Calculated properties

When ordered Sn0.5Ge0.25Si0.25 [Pmm2, orthorhombic] (-0.75% axial strain in the [010] direction) is calculated with HSE06, the computed band gap E_g is 0.00 eV.